HISS predicts that CuYTe2 in I-42d has a unit cell volume (Z = 4) of 538.5 Å³ and a volume per atom of 33.65 Å³.

PET-OMAD-S (machine-learned potential) predicts that MgB2SnO6 in R-3 has a cell volume (hexagonal axes, Z = 3) of 288.7 Å³ and a volume per atom of 9.623 Å³.

r2SCAN+rVV10 gives zinc-blende indium antimonide a unit cell volume (8 atoms) of 277.3 Å³.

HSE06+D3 gives InSiTe3 in C2/m a volume of the unit cell (20 atoms) of 638.0 Å³ and a volume per atom of 31.90 Å³.